Computed values

compound  symmetry  method  result
La₃CrAl₃Ge₂  P6̄2m  SevenNet-l3i5 (machine-learned potential)  unit cell volume 201.7 Å³; number of formula units Z 1
BaAg9Zn3  C2/m  DFT-r2SCAN  unit cell volume 488.5 Å³; number of formula units Z 2; volume per atom 18.79 Å³
Cs₃Pr₂SmTe₆  C2/m  r2SCAN+rVV10  unit cell volume (Z = 2) 988.3 Å³
WFe₅Al₄  P4/mmm  PET-OMat-S (machine-learned potential)  conventional cell volume 121.8 Å³; number of formula units Z 1
Cs₃K₂AgBi₂  C2/m  DFT-PBEsol  volume of the conventional unit cell (Z = 2) 672.6 Å³
V₃C₂F  P4̄m2  PET-OMat-S (machine-learned potential)  volume of the conventional unit cell (Z = 1) 65.83 Å³
GeAs4Se  P3m1  r2SCAN+rVV10  cell volume (Z = 1) 135.9 Å³
K6Ir2O9  Pmmn  DFT-r2SCAN  unit cell volume (34 atoms) 597.7 Å³
Zn₄P  Pm3̄m  DFT-PBEsol  cell volume V (Z = 1) 99.29 Å³
BSiAsN4  R3  DFT-HSE06  unit-cell volume (hexagonal axes) 268.9 Å³; number of formula units Z 3
Bi₄AsTe₃SeBr  Cm  PET-OMat-S+D3(BJ) (machine-learned potential)  conventional cell volume (Z = 2) 627.8 Å³
SnSiGe₂  Pmm2  PET-OMat-S (machine-learned potential)  unit cell volume 83.00 Å³; number of formula units Z 1
AlB2-type MnB₂  -  LAK  cell volume 24.66 Å³; number of formula units Z 1
Ag  Fm3̄m  DFT-PBE  unit cell volume (4 atoms) 71.16 Å³
KNpGeBr6  P-31c  r2SCAN+rVV10  unit cell volume (Z = 2) 637.6 Å³
Ge₃Si₃N₈  Cc  DFT (LDA)  cell volume V 623.0 Å³; number of formula units Z 4
Sc₃Pd₂Al₄  C2/m  DFT-r2SCAN  cell volume V 319.0 Å³; number of atoms in the cell 18; volume per atom 17.72 Å³
Li₂MoO₄  Fd3̄m  DFT-r2SCAN  unit cell volume (Z = 8) 595.3 Å³
SrMgAgBi  F4̄3m  DFT-PBEsol  cell volume V 421.5 Å³; number of formula units Z 4
LiTlGeCl₄  Cc  DFT-r2SCAN  unit cell volume (Z = 4) 752.9 Å³; volume per atom 26.89 Å³
Mg₂HfTiO₆  R3m  DFT-PBE  cell volume V (hexagonal axes) 391.9 Å³; number of atoms in the cell 30
Pt2GeSi  Pmc21  DFT-PBE  volume of the unit cell 129.3 Å³; number of formula units Z 2; volume per atom 16.16 Å³
Lu₂O₂IBr  P2₁/m  HSEsol  cell volume 262.1 Å³; number of formula units Z 2
double perovskite NaLa₂TaO₆  -  PET-OMAD-S (machine-learned potential)  unit cell volume (20 atoms) 282.5 Å³
GeSn₅N₈  F4̄3m  PET-OMAD-S (machine-learned potential)  volume of the unit cell 707.6 Å³; number of formula units Z 4; volume per atom 12.64 Å³
Cs₃Cd₂F₇  I4/mmm  DFT-r2SCAN  cell volume 475.0 Å³; number of atoms in the cell 24; volume per atom 19.79 Å³
MgSnO2  R3m  DFT-r2SCAN  unit cell volume (hexagonal axes, 12 atoms) 184.5 Å³; volume per atom 15.38 Å³
RbK3Te2Br8I4  Pm  DFT-PBEsol  volume of the conventional unit cell 657.2 Å³; number of formula units Z 1
KBaBi  F4̄3m  DFT-PBEsol  volume of the unit cell 564.7 Å³; number of formula units Z 4
ZnHgSTe  P3m1  SevenNet-0 (machine-learned potential)  cell volume (4 atoms) 113.9 Å³; volume per atom 28.48 Å³
Au₃SbSe₄  C2/c  r2SCAN+rVV10  unit cell volume 791.0 Å³; number of formula units Z 4
CaZnAl₂  R3̄m  r2SCAN-L  unit cell volume (hexagonal axes, Z = 3) 260.8 Å³